r2SCAN predicts that tetragonal Sc$_{4}$RuAg$_{3}$ (space group #123) has a volume of the unit cell (8 atoms) of 151.7 Å³. optB88-vdW gives Ag a volume of the unit cell (4 atoms) of 72.97 Å³.